Computed values

LDA gives Cu₃BS₄ in I-42m, #121 a unit cell volume (16 atoms) of 240.4 Å³.
r2SCAN+rVV10 predicts that RuWO4N in C2/m has a volume of the unit cell of 333.5 Å³ and a number of atoms in the cell of 28.
PBE+D3(BJ) predicts that antimony telluride in R-3m, #166 has a unit cell volume (hexagonal axes, 15 atoms) of 471.5 Å³.
PET-OMAD-S (machine-learned potential) gives TiZrHf₂Si₄ in Pm, #6 a conventional cell volume of 130.8 Å³ and a number of formula units Z of 1.